Calculated properties

| Compound | Symmetry | Method | in-plane (ab) electron effective mass [m_0] | Conduction-band effective mass along c [m_0] |
|---|---|---|---|---|
| PaGaS4 | I4_1/amd | r²SCAN | 3.1 | 0.50 |